DFT results

Q: What does r2SCAN meta-GGA give for TiRhSn in No. 8?
A: The entropy of lattice vibrations at 50 K is 7.8 J/(mol K), the entropy of lattice vibrations at 100 K is 29.7 J/(mol K), the entropy of lattice vibrations at 200 K is 68.4 J/(mol K), the entropy of lattice vibrations at 298 K is 95.7 J/(mol K), the entropy of lattice vibrations at 600 K is 146.1 J/(mol K) and the entropy of lattice vibrations at 1000 K is 183.9 J/(mol K).